{"compound": "intermetallic Ba2Zn7Ga", "space_group": "P-4m2", "method": "r²SCAN", "partial DOS of Ba 5d states at EF per eV and Ba atom": 1.26, "partial DOS of Zn 3d states at EF per eV and Zn atom": 0.008, "partial DOS of Ga 4s states at EF per eV and Ga atom": 0.060, "partial DOS of Ga 4p states at EF per eV and Ga atom": 0.68}
{"compound": "Sc4Bi2O (scandium bismuth oxide)", "space_group": "I4/mmm", "method": "r²SCAN", "partial DOS of Sc 3d states at EF per eV and Sc atom": 0.80, "partial DOS of Bi 6s states at EF per eV and Bi atom": 0.003, "partial DOS of Bi 6p states at EF per eV and Bi atom": 0.040, "partial DOS of O 2p states at EF per eV and O atom": 0.036}
{"compound": "SrPb2PtO6 (strontium lead platinum oxide)", "space_group": "P21/c", "method": "r²SCAN", "partial DOS of Sr 4d states at EF per eV and Sr atom": 0.026, "partial DOS of Pb 6s states at EF per eV and Pb atom": 0.19, "partial DOS of Pb 6p states at EF per eV and Pb atom": 0.058, "partial DOS of Pt 5d states at EF per eV and Pt atom": 0.30, "partial DOS of O 2p states at EF per eV and O atom": 0.19}
{"compound": "Ni4AlSi (nickel aluminum silicide)", "space_group": "Pmc21", "method": "r²SCAN", "partial DOS of Ni 3d states at EF per eV and Ni atom": 0.38, "partial DOS of Al 3p states at EF per eV and Al atom": 0.18, "partial DOS of Si 3p states at EF per eV and Si atom": 0.18}
{"compound": "Ni7Ga2Ge2", "space_group": "P-6m2", "method": "r²SCAN", "partial DOS of Ni 3d states at EF per eV and Ni atom": 0.43, "partial DOS of Ga 4s states at EF per eV and Ga atom": 0.029, "partial DOS of Ga 4p states at EF per eV and Ga atom": 0.21, "partial DOS of Ge 4s states at EF per eV and Ge atom": 0.034, "partial DOS of Ge 4p states at EF per eV and Ge atom": 0.23}
{"compound": "intermetallic LaNiCuZn2", "space_group": "Imm2", "method": "r²SCAN", "partial DOS of La 5d states at EF per eV and La atom": 0.74, "partial DOS of La 4f states at EF per eV and La atom": 0.10, "partial DOS of Ni 3d states at EF per eV and Ni atom": 0.41, "partial DOS of Cu 3d states at EF per eV and Cu atom": 0.083, "partial DOS of Zn 3d states at EF per eV and Zn atom": 0.009}
{"compound": "UAl2Si", "space_group": "P4/mmm", "method": "r²SCAN", "partial DOS of U 6d states at EF per eV and U atom": 0.33, "partial DOS of U 5f states at EF per eV and U atom": 1.18, "partial DOS of Al 3p states at EF per eV and Al atom": 0.16, "partial DOS of Si 3p states at EF per eV and Si atom": 0.16}
{"compound": "Sr6Au5Sb (strontium gold antimonide)", "space_group": "Immm", "method": "r²SCAN", "partial DOS of Sr 4d states at EF per eV and Sr atom": 0.57, "partial DOS of Au 5d states at EF per eV and Au atom": 0.034, "partial DOS of Sb 5s states at EF per eV and Sb atom": 0.018, "partial DOS of Sb 5p states at EF per eV and Sb atom": 0.20}
{"compound": "V6MoRh5", "space_group": "P2/m", "method": "r²SCAN", "partial DOS of V 3d states at EF per eV and V atom": 0.94, "partial DOS of Mo 4d states at EF per eV and Mo atom": 0.36, "partial DOS of Rh 4d states at EF per eV and Rh atom": 0.41}
{"compound": "double perovskite La2CuIrO6", "space_group": "P-1", "method": "r²SCAN+U", "partial DOS of La 5d states at EF per eV and La atom": 0.009, "partial DOS of La 4f states at EF per eV and La atom": 0.005, "partial DOS of Cu 3d states at EF per eV and Cu atom": 0.015, "partial DOS of Ir 5d states at EF per eV and Ir atom": 0.35, "partial DOS of O 2p states at EF per eV and O atom": 0.037}
{"compound": "intermetallic Nb4Mo3Cr", "space_group": "P4/mmm", "method": "r²SCAN", "partial DOS of Nb 4d states at EF per eV and Nb atom": 0.47, "partial DOS of Mo 4d states at EF per eV and Mo atom": 0.60, "partial DOS of Cr 3d states at EF per eV and Cr atom": 1.09}
{"compound": "intermetallic Ni5AuAl4", "space_group": "P4/mmm", "method": "r²SCAN", "partial DOS of Ni 3d states at EF per eV and Ni atom": 0.53, "partial DOS of Au 5d states at EF per eV and Au atom": 0.11, "partial DOS of Al 3p states at EF per eV and Al atom": 0.26}
{"compound": "Gd2RuB6 (gadolinium ruthenium boride)", "space_group": "Pbam", "method": "r²SCAN", "partial DOS of Gd 5d states at EF per eV and Gd atom": 0.11, "partial DOS of Gd 4f states at EF per eV and Gd atom": 0.009, "partial DOS of Ru 4d states at EF per eV and Ru atom": 0.13, "partial DOS of B 2p states at EF per eV and B atom": 0.032}
{"compound": "intermetallic UGa2", "space_group": "P6/mmm", "method": "r²SCAN", "partial DOS of U 6d states at EF per eV and U atom": 0.59, "partial DOS of U 5f states at EF per eV and U atom": 0.99, "partial DOS of Ga 4s states at EF per eV and Ga atom": 0.007, "partial DOS of Ga 4p states at EF per eV and Ga atom": 0.15}
{"compound": "K2TlCu2Cl6 (potassium thallium copper chloride)", "space_group": "C2/m", "method": "r²SCAN+U+rVV10", "partial DOS of Tl 6s states at EF per eV and Tl atom": 0.069, "partial DOS of Tl 6p states at EF per eV and Tl atom": 0.018, "partial DOS of Cu 3d states at EF per eV and Cu atom": 1.51, "partial DOS of Cl 3p states at EF per eV and Cl atom": 0.37}
{"compound": "intermetallic Rh3PtGa2", "space_group": "P2/m", "method": "r²SCAN", "partial DOS of Rh 4d states at EF per eV and Rh atom": 0.84, "partial DOS of Pt 5d states at EF per eV and Pt atom": 1.01, "partial DOS of Ga 4s states at EF per eV and Ga atom": 0.056, "partial DOS of Ga 4p states at EF per eV and Ga atom": 0.12}
{"compound": "Sc4SnGe2 (scandium tin germanide)", "space_group": "I-42d", "method": "r²SCAN", "partial DOS of Sc 3d states at EF per eV and Sc atom": 0.25, "partial DOS of Sn 5s states at EF per eV and Sn atom": 0.001, "partial DOS of Sn 5p states at EF per eV and Sn atom": 0.019, "partial DOS of Ge 4s states at EF per eV and Ge atom": 0.001, "partial DOS of Ge 4p states at EF per eV and Ge atom": 0.012}
{"compound": "La4BiAs2 (lanthanum bismuth arsenide)", "space_group": "Cmcm", "method": "r²SCAN+rVV10", "partial DOS of La 5d states at EF per eV and La atom": 0.92, "partial DOS of La 4f states at EF per eV and La atom": 0.074, "partial DOS of Bi 6s states at EF per eV and Bi atom": 0.007, "partial DOS of Bi 6p states at EF per eV and Bi atom": 0.066, "partial DOS of As 4s states at EF per eV and As atom": 0.004, "partial DOS of As 4p states at EF per eV and As atom": 0.062}
{"compound": "CaAu3In2", "space_group": "P6/mmm", "method": "r²SCAN", "partial DOS of Ca 3d states at EF per eV and Ca atom": 0.46, "partial DOS of Au 5d states at EF per eV and Au atom": 0.070, "partial DOS of In 5s states at EF per eV and In atom": 0.063, "partial DOS of In 5p states at EF per eV and In atom": 0.35}
{"compound": "intermetallic Mn2AgAu9", "space_group": "P4/mmm", "method": "r²SCAN", "partial DOS of Mn 3d states at EF per eV and Mn atom": 0.28, "partial DOS of Ag 4d states at EF per eV and Ag atom": 0.029, "partial DOS of Au 5d states at EF per eV and Au atom": 0.11}
{"compound": "intermetallic Mg2PdAgAu4", "space_group": "P4/mmm", "method": "r²SCAN", "partial DOS of Pd 4d states at EF per eV and Pd atom": 0.23, "partial DOS of Ag 4d states at EF per eV and Ag atom": 0.030, "partial DOS of Au 5d states at EF per eV and Au atom": 0.083}
{"compound": "intermetallic YPdCu4", "space_group": "F-43m", "method": "r²SCAN", "partial DOS of Y 4d states at EF per eV and Y atom": 1.42, "partial DOS of Pd 4d states at EF per eV and Pd atom": 0.13, "partial DOS of Cu 3d states at EF per eV and Cu atom": 0.18}
{"compound": "Nb2MoRu", "space_group": "P4/mmm", "method": "r²SCAN", "partial DOS of Nb 4d states at EF per eV and Nb atom": 0.30, "partial DOS of Mo 4d states at EF per eV and Mo atom": 0.26, "partial DOS of Ru 4d states at EF per eV and Ru atom": 0.38}
{"compound": "Hf2MnB2 (hafnium manganese boride)", "space_group": "P4/mbm", "method": "r²SCAN", "partial DOS of Hf 5d states at EF per eV and Hf atom": 0.21, "partial DOS of Mn 3d states at EF per eV and Mn atom": 0.67, "partial DOS of B 2p states at EF per eV and B atom": 0.12}
{"compound": "Sr3AgO4 (strontium silver oxide)", "space_group": "P4/mmm", "method": "r²SCAN", "partial DOS of Ag 4d states at EF per eV and Ag atom": 0.24, "partial DOS of Sr 4d states at EF per eV and Sr atom": 0.006, "partial DOS of O 2p states at EF per eV and O atom": 0.13}
{"compound": "intermetallic ScHfCo4", "space_group": "F-43m", "method": "r²SCAN", "partial DOS of Sc 3d states at EF per eV and Sc atom": 0.54, "partial DOS of Hf 5d states at EF per eV and Hf atom": 0.61, "partial DOS of Co 3d states at EF per eV and Co atom": 0.88}
{"compound": "intermetallic TiCoNi", "space_group": "P-3m1", "method": "r²SCAN", "partial DOS of Ti 3d states at EF per eV and Ti atom": 0.67, "partial DOS of Co 3d states at EF per eV and Co atom": 0.34, "partial DOS of Ni 3d states at EF per eV and Ni atom": 0.58}
{"compound": "LuMn6Ge6", "space_group": "P6/mmm", "method": "r²SCAN", "partial DOS of Lu 5d states at EF per eV and Lu atom": 0.23, "partial DOS of Lu 4f states at EF per eV and Lu atom": 0.001, "partial DOS of Mn 3d states at EF per eV and Mn atom": 0.35, "partial DOS of Ge 4s states at EF per eV and Ge atom": 0.006, "partial DOS of Ge 4p states at EF per eV and Ge atom": 0.091}
{"compound": "Ni3In4", "space_group": "C2/m", "method": "r²SCAN", "partial DOS of Ni 3d states at EF per eV and Ni atom": 0.54, "partial DOS of In 5s states at EF per eV and In atom": 0.077, "partial DOS of In 5p states at EF per eV and In atom": 0.32}
{"compound": "Ba2MgIn3Ge4", "space_group": "P-4m2", "method": "r²SCAN", "partial DOS of Ba 5d states at EF per eV and Ba atom": 0.19, "partial DOS of In 5s states at EF per eV and In atom": 0.085, "partial DOS of In 5p states at EF per eV and In atom": 0.18, "partial DOS of Ge 4s states at EF per eV and Ge atom": 0.048, "partial DOS of Ge 4p states at EF per eV and Ge atom": 0.24}
{"compound": "SrAg2GaGe (strontium silver gallium germanide)", "space_group": "I4mm", "method": "r²SCAN", "partial DOS of Sr 4d states at EF per eV and Sr atom": 0.41, "partial DOS of Ag 4d states at EF per eV and Ag atom": 0.073, "partial DOS of Ga 4s states at EF per eV and Ga atom": 0.050, "partial DOS of Ga 4p states at EF per eV and Ga atom": 0.53, "partial DOS of Ge 4s states at EF per eV and Ge atom": 0.044, "partial DOS of Ge 4p states at EF per eV and Ge atom": 0.48}
{"compound": "Ba2Pt3CuSb4 (barium platinum copper antimonide)", "space_group": "P-4m2", "method": "r²SCAN", "partial DOS of Ba 5d states at EF per eV and Ba atom": 0.37, "partial DOS of Pt 5d states at EF per eV and Pt atom": 0.38, "partial DOS of Cu 3d states at EF per eV and Cu atom": 0.14, "partial DOS of Sb 5s states at EF per eV and Sb atom": 0.061, "partial DOS of Sb 5p states at EF per eV and Sb atom": 0.51}